Calculated properties

Ca3Sb (space group P63/m) | r²SCAN | unit-cell volume (8 atoms) 284.4 Å³
monoclinic Cs₂InAlSe₄ (space group C2/c) | r²SCAN | unit-cell volume 2190 Å³ | number of atoms in the cell 64 | volume per atom 34.22 Å³
Cd6Rh2Pt (space group P-3m1) | SOGGA11 | unit-cell volume 170.4 Å³ | number of atoms in the cell 9
cubic ZrCu₄Ga (space group F4̄3m) | SOGGA | unit-cell volume 322.6 Å³ | number of atoms in the cell 24
Cs2RbAsF6 (space group Fm-3m) | HSE06 | unit-cell volume 857.1 Å³ | number of atoms in the cell 40 | volume per atom 21.43 Å³
monoclinic Cs₂Rb₂KTlCd₂Ga₂Se₈ (space group P2₁) | r²SCAN | unit-cell volume (Z = 2) 1197 Å³
trigonal Hf₂ZrSe₄Te₂ (space group P3m1) | r2SCAN+rVV10 | unit-cell volume (Z = 1) 244.5 Å³ | volume per atom 27.17 Å³
Ca2NCl (space group P-3m1) | PBE+D3(BJ) | unit-cell volume 74.73 Å³ | number of atoms in the cell 4
triclinic PdPtTe₁₀ (space group P1̄) | PBEsol | unit-cell volume 335.9 Å³ | number of atoms in the cell 12
tetragonal TiNbO₄ (space group P4̄m2) | PBE | unit-cell volume (Z = 1) 63.14 Å³
orthorhombic BaCaV₂O₆ (space group Cmcm) | PBE+U | unit-cell volume 481.6 Å³ | number of atoms in the cell 40
B11 ZrAg (space group P4/nmm) | r2SCAN+rVV10 | unit-cell volume (Z = 2) 79.00 Å³
tetragonal BaZrIr (space group P4/nmm) | optB88-vdW | unit-cell volume (6 atoms) 167.5 Å³ | volume per atom 27.92 Å³
foordite SnNb₂O₆ | PET-OMAD-S (machine-learned potential) | unit-cell volume 463.3 Å³ | number of atoms in the cell 36 | volume per atom 12.87 Å³
Ga4PBi2Sb (space group P-42m) | LDA | unit-cell volume 218.1 Å³ | number of formula units Z 1
B20 RuGe (space group P213) | SevenNet-0 (machine-learned potential) | unit-cell volume (8 atoms) 117.6 Å³
tetragonal La₂HfRh₄Ge₃ (space group P4̄m2) | PBEsol | unit-cell volume (10 atoms) 187.3 Å³
monoclinic ZnCdS₂ (space group Cm) | PBE | unit-cell volume 550.9 Å³ | number of atoms in the cell 24 | volume per atom 22.96 Å³
hexagonal SrPd₅ (space group P6/mmm) | MACE-MPA-0 (machine-learned potential) | unit-cell volume 115.6 Å³ | number of atoms in the cell 6
Ru2CuAl3 (space group Pmma) | PBEsol | unit-cell volume (12 atoms) 157.3 Å³ | volume per atom 13.11 Å³
AlW2Ti (space group Imm2) | SOGGA | unit-cell volume 123.8 Å³ | number of formula units Z 2
monoclinic HfGe₂SiO₈ (space group C2/m) | PBEsol | unit-cell volume (Z = 2) 232.5 Å³
orthorhombic Rh₂Ir₅Pt (space group C222) | r²SCAN | unit-cell volume (16 atoms) 227.0 Å³ | volume per atom 14.19 Å³
orthorhombic Sc₂Fe₂Al (space group Immm) | r²SCAN (remark: doubtful) | unit-cell volume 169.6 Å³ | number of formula units Z 2
cubic AcCu₃Mn₄O₁₂ (space group Im3̄) | r²SCAN | unit-cell volume 395.2 Å³ | number of atoms in the cell 40
tetragonal Ta₂Pd₃Ru₃Si₄ (space group I4/mmm) | r2SCAN+D3(BJ)-ATM | unit-cell volume (24 atoms) 332.0 Å³
TaNbNi4Ir2 (space group Amm2) | r²SCAN | unit-cell volume 209.9 Å³ | number of atoms in the cell 16
monoclinic RaPbS₂ (space group P2₁/c) | r²SCAN | unit-cell volume 533.4 Å³ | number of atoms in the cell 16
triclinic Ni₂CoTi₃(PO₄)₆ (space group P1) | r2SCAN+U | unit-cell volume (36 atoms) 430.9 Å³
orthorhombic CoPSe (space group Pmn2₁) | r2SCAN+rVV10 | unit-cell volume 88.39 Å³ | number of atoms in the cell 6
orthorhombic HgSnBiSb (space group I2₁2₁2₁) | OFR2 | unit-cell volume (16 atoms) 571.3 Å³ | volume per atom 35.71 Å³
delafossite LaCuO₂ | MACE-MPA-0 (machine-learned potential) | unit-cell volume (hexagonal axes, 12 atoms) 221.1 Å³ | volume per atom 18.42 Å³